With DFT-r2SCAN, we obtain for CuNiTaZn (No. 216) a unit cell volume of 210.1 Å³ and a number of atoms in the cell of 16.

With DFT-HSE06, we obtain for diplatinum silicide (No. 225) a unit cell volume of 182.9 Å³, a number of formula units Z of 4 and a volume per atom of 15.24 Å³.